r2SCAN gives Ta7PtB8 [Pmmn] (element: Pt) a γ (most stable face and termination) of 2.34 J/m^2, a WF of the most easily formed facet in its most stable termination of 5.47 eV and an exposed Pt fraction on the most stable surface (top view) of 78 %.